Simulation summary

V4CTe5 in C2/m / r2SCAN+rVV10 / density 6.69 g/cm³
BeHfB4 in Cmmm, #65 / r2SCAN+rVV10 / density 7.56 g/cm³ / E_hull (compound itself excluded from the hull) 109 meV atom⁻¹ / cohesive energy (E_coh) 6.45 eV atom⁻¹ / N(EF) 0.13 per eV per atom
BiAsSe3 in R3m, #160 / r2SCAN+rVV10 / density 6.65 g/cm³ / E_hull (compound itself excluded from the hull) 52 meV atom⁻¹ / cohesive energy (E_coh) 2.96 eV atom⁻¹
PdSe2 in C2/c / r2SCAN / density 6.96 g/cm³ / E_hull (compound itself excluded from the hull) -36 meV atom⁻¹ / cohesive energy (E_coh) 3.37 eV atom⁻¹ [lab value: PdSe2 (distorted pyrite-type orthorhombic, Pbca): density = 6.77 g/cm³]